Within r2SCAN+rVV10, the copper aluminum sulfide CuAl5S8 (F-43m) is found to have a net magnetization of 0.0 μ_B/atom.